Calculated properties

BiSb3S4TeSe [Cm] was studied in DFT-LDA (remark: doubtful: it includes the strain energy of another functional's geometry), where its formation energy referenced to the Cm phases of BiSb3S4Te2 and BiSb3S4Se2 equals 2.034 meV per atom.